- K8At5Br3 [R-3m, No. 166], H_i defect: r2SCAN+rVV10 with HSE06 band edges trap level Et − Ev (+/0) 1.95 eV, donor ionization energy (+/0) 2.07 eV, acceptor ionization energy (0/-) 2.25 eV, trap depth Ec − Et (0/-) 1.77 eV
- LaAs2 [Cc], As vacancy, site 4a at 0.2 0.38 0.1: r2SCAN with HSE06 band edges (remark: further charges may be stable) trap level Et − Ev (3+/+) 0.04 eV, trap depth Ec − Et (3+/+) 1.02 eV